Computed values

compound & symmetry & theory & result \\
\hline
Ni8Cu3 & C2/m & PBEsol+DMFT & γ 146.3 mJ/(mol K²) \\
Li₂Ag₂TiS₄ & I4̄2m & r2SCAN & vibrational entropy at 50 K 43.2 J/(mol K); vibrational entropy at 100 K 100.8 J/(mol K); vibrational entropy at 200 K 203.4 J/(mol K); vibrational entropy at 298 K 279.9 J/(mol K); vibrational entropy at 600 K 427.5 J/(mol K); vibrational entropy at 1000 K 540.9 J/(mol K) \\